DFT results

| compound | symmetry | system | theory | remark | result |
|---|---|---|---|---|---|
| Cu2InAlS4 | I-42m | holes | r2SCAN + spin-orbit coupling | The undoped crystal's own electrons and holes change the coefficient by 10 μV/K or more up to 10¹⁸ per cm³ at 900 K, and the second set's often at heavier doping and lower temperature too. Those values hang on the gap, and on giving electrons and holes the same relaxation time. r2SCAN usually makes a gap too narrow. HSE06 gives these bands a gap of 1.75 eV | maximum PF/τ at 300 K 14 ×10¹⁰ W/(m K² s); maximum PF/τ at 600 K 44 ×10¹⁰ W/(m K² s); maximum PF/τ at 900 K 66 ×10¹⁰ W/(m K² s) |
| PaRuGa2 | P21/m | - | r²SCAN | - | occupation n_6d per Pa atom 3.1; mean energy of the filled protactinium 6d states measured from the Fermi level -3.45 eV; occupation n_5f per Pa atom 1.7; mean energy of the filled protactinium 5f states measured from the Fermi level -1.58 eV; occupation n_4d per Ru atom 7.2; mean energy of the filled ruthenium 4d states measured from the Fermi level -2.89 eV |
| Cs2MnAuSe4 | Amm2 | - | r2SCAN+rVV10 | - | electron effective mass m* 0.61 m_0 |
| Ca2HfSnO6 | #14 | - | r²SCAN | - | shear modulus 95.7 GPa; Young's modulus E 242 GPa; ν 0.26; ρ_calc 6.27 g/cm³; bulk modulus 169 GPa; elastic anisotropy (universal index) 0.05 |
| C15H13Cl3N4O3S | #2 | - | r2SCAN+rVV10 | - | occupation n_2p per C atom 2.5; C 2p-band center vs. VBM (occupied states) -5.65 eV; occupation n_1s per H atom 0.6; H 1s-band center vs. VBM (occupied states) -5.97 eV; occupation n_2p per O atom 4.3; O 2p-band center vs. VBM (occupied states) -4.74 eV |
| Ba2TaNb4O9 | #123 | - | r²SCAN | - | spectral position of the reflectivity minimum 480 nm; minimum reflectance of the dip 21 % |
| Cu2InGaTe4(101) surface | #121 | top layer a half layer of In, then Te | r2SCAN+rVV10 | - | mean in-plane tensile surface stress 1.0 N/m |
| Bi4SnTe7 | P-3m1 | Bi vacancy, site 2d at 1/3 2/3 0.16 | r2SCAN+rVV10 with HSE06 band edges | - | (3-/+) charge transition level above the VBM 0.15 eV; (3-/+) charge transition level below the CBM 0.66 eV |
| Ba2SrZn9 | R-3m | - | r²SCAN | - | ρλ along the worst axis 18.4 ×10⁻¹⁶ Ω m² |
| CaYNi8C2 | #191 | - | r²SCAN | - | interband imaginary permittivity ε″ at 0.5 eV 46; interband imaginary permittivity ε″ at 0.75 eV 51; interband imaginary permittivity ε″ at 1 eV 37; interband imaginary permittivity ε″ at 1.25 eV 28; interband imaginary permittivity ε″ at 1.5 eV 22; interband imaginary permittivity ε″ at 2 eV 21 |
| ThOSe | P4/nmm | - | r²SCAN | - | electron effective mass m* 0.51 m_0 |
| Sr2PtCuP2 | #38 | - | r²SCAN | doubtful | density of states within about 0.4 eV of the Fermi energy 0.252 states/eV per atom |